r²SCAN gives orthorhombic intermetallic Lu3Ir3Ga8 (Immm) a Ga 4s electron count per atom (filled states) of 1.0, a barycentre of the filled part of the Ga 4s band referenced to the Fermi energy of -7.22 eV, a Ga 4p electron count per atom (filled states) of 2.2 and a barycentre of the filled part of the Ga 4p band referenced to the Fermi energy of -3.73 eV.
r²SCAN predicts that monoclinic intermetallic Mo4Rh2Ir3 (C2/m) has a Mo 4d electron count per atom (filled states) of 5.1, a barycentre of the filled part of the Mo 4d band referenced to the Fermi energy of -3.02 eV, a Rh 4d electron count per atom (filled states) of 8.2, a barycentre of the filled part of the Rh 4d band referenced to the Fermi energy of -3.27 eV, an Ir 5d electron count per atom (filled states) of 7.8 and a barycentre of the filled part of the Ir 5d band referenced to the Fermi energy of -3.60 eV.